DFT results

Ga2AlAs3 (I-4m2) was studied in GGA-PBEsol, where its lowest optical phonon at the zone centre (negative if imaginary) equals 69.27 cm⁻¹, its mean linear thermal expansion coefficient at 300 K equals 5.440 10⁻⁶/K, its mean Grüneisen parameter at 300 K equals 0.686, its heat capacity at constant pressure at 300 K equals 137.64 J/(mol K) and its entropy at 298.15 K equals 187.92 J/(mol K).
Within PET-OMAD-S (machine-learned potential), Zr2HfCN2 (I4/mmm) is found to have a lowest optical phonon at the zone centre (negative if imaginary) of 150.0 cm⁻¹, a mean linear thermal expansion coefficient at 300 K of 5.876 10⁻⁶/K, a mean Grüneisen parameter at 300 K of 1.553, a heat capacity at constant pressure at 300 K of 117.12 J/(mol K) and an entropy at 298.15 K of 117.72 J/(mol K).
Measurements on La2O2S (P-3m1) find a linear thermal expansion coefficient of 6 10⁻⁶/K (hexagonal, single crystal, along c) and a linear thermal expansion coefficient of 3 10⁻⁶/K (hexagonal, single crystal, in the basal plane). hexagonal lanthanum oxysulphide (La2O2S) (P-3m1) was studied in GGA-PBEsol, where its lowest optical phonon at the zone centre (negative if imaginary) equals 105.8 cm⁻¹, its mean linear thermal expansion coefficient at 300 K equals 9.007 10⁻⁶/K, its thermal expansion coefficient across the c axis at 300 K equals 8.506 10⁻⁶/K, its thermal expansion coefficient along the c axis at 300 K equals 10.01 10⁻⁶/K, its mean Grüneisen parameter at 300 K equals 1.528 and its heat capacity at constant pressure at 300 K equals 111.50 J/(mol K).
Heusler TiPd2Al (Fm-3m) was studied in PET-OMAD-S (machine-learned potential), where its lowest optical phonon at the zone centre (negative if imaginary) equals 80.28 cm⁻¹, its mean linear thermal expansion coefficient at 300 K equals 14.40 10⁻⁶/K, its mean Grüneisen parameter at 300 K equals 2.588, its heat capacity at constant pressure at 300 K equals 97.00 J/(mol K) and its entropy at 298.15 K equals 147.16 J/(mol K).
Experiment gives GaP0.5As0.5 (alloy, F-43m) a linear thermal expansion coefficient of 5.91 10⁻⁶/K (lattice constant measurements). Within GGA-PBEsol, chalcopyrite GaP0.5As0.5 is found to have a lowest optical phonon at the zone centre (negative if imaginary) of 82.58 cm⁻¹, a mean linear thermal expansion coefficient at 300 K of 5.204 10⁻⁶/K, a mean Grüneisen parameter at 300 K of 0.683, a heat capacity at constant pressure at 300 K of 45.24 J/(mol K) and an entropy at 298.15 K of 59.56 J/(mol K).
Within PET-OMAD-S (machine-learned potential), ordered Sc0.5Al0.5N (R-3m) is found to have a lowest optical phonon at the zone centre (negative if imaginary) of 211.9 cm⁻¹, a mean linear thermal expansion coefficient at 300 K of 7.660 10⁻⁶/K, a thermal expansion coefficient across the c axis at 300 K of 7.855 10⁻⁶/K, a thermal expansion coefficient along the c axis at 300 K of 7.271 10⁻⁶/K, a mean Grüneisen parameter at 300 K of 1.692 and a heat capacity at constant pressure at 300 K of 36.32 J/(mol K).
Within GGA-PBEsol, calcium selenate (CaSeO4) (I41/a) is found to have a lowest optical phonon at the zone centre (negative if imaginary) of 141.6 cm⁻¹, a mean linear thermal expansion coefficient at 300 K of 14.19 10⁻⁶/K, a mean Grüneisen parameter at 300 K of 1.436, a heat capacity at constant pressure at 300 K of 113.58 J/(mol K) and an entropy at 298.15 K of 114.84 J/(mol K).
In the lab, BeS (F-43m) shows a heat capacity of 34 J/(mol K) (298 K). Within GGA-PBEsol, wurtzite beryllium sulphide (BeS) (P63mc) is found to have a lowest optical phonon at the zone centre (negative if imaginary) of 156.8 cm⁻¹, a mean linear thermal expansion coefficient at 300 K of 5.785 10⁻⁶/K, a thermal expansion coefficient across the c axis at 300 K of 6.005 10⁻⁶/K, a thermal expansion coefficient along the c axis at 300 K of 5.345 10⁻⁶/K, a mean Grüneisen parameter at 300 K of 0.795 and a heat capacity at constant pressure at 300 K of 36.24 J/(mol K).
Experimentally, Mg2Si (Fm-3m) has a linear thermal expansion coefficient of 14.8 10⁻⁶/K (CaF2 type), a Grüneisen parameter of 1.32 (high-temperature value, thermal expansion), a heat capacity of 67.9 J/(mol K) (298 K) and a standard entropy of 75.799 J/(mol K) (298.15 K, calorimetry). Within GGA-PBEsol, dimagnesium silicide (Mg2Si) (Fm-3m) is found to have a lowest optical phonon at the zone centre (negative if imaginary) of 259.7 cm⁻¹, a mean linear thermal expansion coefficient at 300 K of 14.03 10⁻⁶/K, a mean Grüneisen parameter at 300 K of 1.348, a heat capacity at constant pressure at 300 K of 68.55 J/(mol K) and an entropy at 298.15 K of 76.26 J/(mol K).
Mg2ZnTe3 (I-4m2) was studied in GGA-PBEsol, where its lowest optical phonon at the zone centre (negative if imaginary) equals 44.20 cm⁻¹, its mean linear thermal expansion coefficient at 300 K equals 5.526 10⁻⁶/K, its mean Grüneisen parameter at 300 K equals 0.535, its heat capacity at constant pressure at 300 K equals 142.32 J/(mol K) and its entropy at 298.15 K equals 238.68 J/(mol K).
hafnium(IV) selenide (HfSe2) (P21/c) was studied in PET-OMAD-S (machine-learned potential), where its lowest optical phonon at the zone centre (negative if imaginary) equals 58.06 cm⁻¹, its mean linear thermal expansion coefficient at 300 K equals 4.444 10⁻⁶/K, its mean Grüneisen parameter at 300 K equals 0.421, its heat capacity at constant pressure at 300 K equals 71.91 J/(mol K) and its entropy at 298.15 K equals 114.54 J/(mol K).
Within GGA-PBEsol, ScAuSi (F-43m) is found to have a lowest optical phonon at the zone centre (negative if imaginary) of 220.1 cm⁻¹, a mean linear thermal expansion coefficient at 300 K of 9.104 10⁻⁶/K, a mean Grüneisen parameter at 300 K of 1.632, a heat capacity at constant pressure at 300 K of 69.36 J/(mol K) and an entropy at 298.15 K of 91.17 J/(mol K).
Within PET-OMAD-S (machine-learned potential), barium trisulfide (BaS3) (P-421m) is found to have a lowest optical phonon at the zone centre (negative if imaginary) of 74.01 cm⁻¹, a mean linear thermal expansion coefficient at 300 K of 21.85 10⁻⁶/K, a mean Grüneisen parameter at 300 K of 1.642, a heat capacity at constant pressure at 300 K of 94.32 J/(mol K) and an entropy at 298.15 K of 136.16 J/(mol K).
Within GGA-PBEsol, Al3SbAs2 (I-4m2) is found to have a lowest optical phonon at the zone centre (negative if imaginary) of 67.30 cm⁻¹, a mean linear thermal expansion coefficient at 300 K of 4.010 10⁻⁶/K, a mean Grüneisen parameter at 300 K of 0.523, a heat capacity at constant pressure at 300 K of 134.46 J/(mol K) and an entropy at 298.15 K of 178.32 J/(mol K).
L12 Ag3Mg (Pm-3m) was studied in PET-OMAD-S (machine-learned potential), where its lowest optical phonon at the zone centre (negative if imaginary) equals 107.8 cm⁻¹, its mean linear thermal expansion coefficient at 300 K equals 19.70 10⁻⁶/K, its mean Grüneisen parameter at 300 K equals 2.248, its heat capacity at constant pressure at 300 K equals 99.64 J/(mol K) and its entropy at 298.15 K equals 154.96 J/(mol K).
Within PET-OMAD-S (machine-learned potential), B2NP (P-4m2) is found to have a lowest optical phonon at the zone centre (negative if imaginary) of 400.4 cm⁻¹, a mean linear thermal expansion coefficient at 300 K of 3.156 10⁻⁶/K, a thermal expansion coefficient across the c axis at 300 K of 5.405 10⁻⁶/K, a thermal expansion coefficient along the c axis at 300 K of -1.342 10⁻⁶/K, a mean Grüneisen parameter at 300 K of 0.826 and a heat capacity at constant pressure at 300 K of 53.28 J/(mol K).
WRu2Al (Fm-3m) was studied in GGA-PBEsol, where its lowest optical phonon at the zone centre (negative if imaginary) equals 148.4 cm⁻¹, its mean linear thermal expansion coefficient at 300 K equals 7.737 10⁻⁶/K, its mean Grüneisen parameter at 300 K equals 2.312, its heat capacity at constant pressure at 300 K equals 96.12 J/(mol K) and its entropy at 298.15 K equals 126.00 J/(mol K).
Within PET-OMAD-S (machine-learned potential), AuIn2 (Fm-3m) is found to have a lowest optical phonon at the zone centre (negative if imaginary) of 115.2 cm⁻¹, a mean linear thermal expansion coefficient at 300 K of 20.75 10⁻⁶/K, a mean Grüneisen parameter at 300 K of 2.414, a heat capacity at constant pressure at 300 K of 76.71 J/(mol K) and an entropy at 298.15 K of 143.43 J/(mol K).
TiRuNiSi2 (I-4m2) was studied in GGA-PBEsol, where its lowest optical phonon at the zone centre (negative if imaginary) equals 137.6 cm⁻¹, its mean linear thermal expansion coefficient at 300 K equals 8.390 10⁻⁶/K, its mean Grüneisen parameter at 300 K equals 1.799, its heat capacity at constant pressure at 300 K equals 111.35 J/(mol K) and its entropy at 298.15 K equals 130.60 J/(mol K).
Within PET-OMAD-S (machine-learned potential), Ti2HfC3 (I4/mmm) is found to have a lowest optical phonon at the zone centre (negative if imaginary) of 166.1 cm⁻¹, a mean linear thermal expansion coefficient at 300 K of 5.641 10⁻⁶/K, a mean Grüneisen parameter at 300 K of 1.466, a heat capacity at constant pressure at 300 K of 109.98 J/(mol K) and an entropy at 298.15 K of 97.44 J/(mol K).
Within PET-OMAD-S (machine-learned potential), CaCu5-type YCu5 is found to have a lowest optical phonon at the zone centre (negative if imaginary) of 39.57 cm⁻¹, a mean linear thermal expansion coefficient at 300 K of 12.45 10⁻⁶/K, a mean Grüneisen parameter at 300 K of 1.527, a heat capacity at constant pressure at 300 K of 144.84 J/(mol K) and an entropy at 298.15 K of 213.78 J/(mol K).
Within PET-OMAD-S (machine-learned potential), Rb2PtC2 (P-3m1) is found to have a lowest optical phonon at the zone centre (negative if imaginary) of 35.28 cm⁻¹, a mean linear thermal expansion coefficient at 300 K of 21.77 10⁻⁶/K, a thermal expansion coefficient across the c axis at 300 K of 35.18 10⁻⁶/K, a thermal expansion coefficient along the c axis at 300 K of -5.037 10⁻⁶/K, a mean Grüneisen parameter at 300 K of 1.355 and a heat capacity at constant pressure at 300 K of 107.35 J/(mol K).
Within GGA-PBEsol, potassium lutetium sulfide (KLuS2) (R-3m) is found to have a lowest optical phonon at the zone centre (negative if imaginary) of 99.81 cm⁻¹, a mean linear thermal expansion coefficient at 300 K of 14.67 10⁻⁶/K, a thermal expansion coefficient across the c axis at 300 K of 11.96 10⁻⁶/K, a thermal expansion coefficient along the c axis at 300 K of 20.09 10⁻⁶/K, a mean Grüneisen parameter at 300 K of 1.336 and a heat capacity at constant pressure at 300 K of 95.20 J/(mol K).
Heusler YPd2Sn was studied in GGA-PBEsol, where its lowest optical phonon at the zone centre (negative if imaginary) equals 67.04 cm⁻¹, its mean linear thermal expansion coefficient at 300 K equals 18.64 10⁻⁶/K, its mean Grüneisen parameter at 300 K equals 3.196, its heat capacity at constant pressure at 300 K equals 103.92 J/(mol K) and its entropy at 298.15 K equals 183.92 J/(mol K).